| Formula | Symmetry | Functional | Result | measured |
|---|---|---|---|---|
| NaLiSeO4 | I-4 | r2SCAN | E_hull 34 meV per atom; atomisation energy per atom 3.86 eV/atom; ρ 2.78 g/cm3 | - |
| CaCr2O4 | Cmcm, No. 63 | r2SCAN+U | E_hull 53 meV per atom; ρ 4.79 g/cm3 | CaCr2O4 (phase not stated): density = 4.8 g/cm³ (pycnometry) |
| TlMnPuCl6 | P-31c, No. 163 | r2SCAN+U | E_hull 33 meV per atom; ρ 4.19 g/cm3 | - |
| α-ZnP2O6 | - | r2SCAN | E_hull 0.0 meV per atom; atomisation energy per atom 5.03 eV/atom; ρ 3.63 g/cm3 | ZnP2O6 (amorphous): density = 2.88 g/cm³ (melt-quenched glass) |
| Cs3SbTe4 | I-43m, No. 217 | r2SCAN+rVV10 | E_hull 37 meV per atom; atomisation energy per atom 2.73 eV/atom; ρ 4.60 g/cm3; E_form (SOC) -0.843 eV/atom | - |
| K2BaSnSb2 | Pmc2_1, No. 26 | r2SCAN+rVV10 | E_hull 24 meV per atom; atomisation energy per atom 2.92 eV/atom; ρ 4.27 g/cm3; E_form (SOC) -0.731 eV/atom | - |
| CaMnO3 | P6_322, No. 182 | r2SCAN+U | E_hull 25 meV per atom; ρ 3.76 g/cm3 | - |
| SnF4 | I41/a | r2SCAN | E_hull 21 meV per atom; atomisation energy per atom 3.96 eV/atom; ρ 5.50 g/cm3; E_form (SOC) -2.596 eV/atom | SnF4 (I4/mmm): cohesive energy = 3.69 eV per atom (heats of formation), density = 4.78 g/cm³ (292 K), formation enthalpy = -1188 kJ/mol (298.15 K) |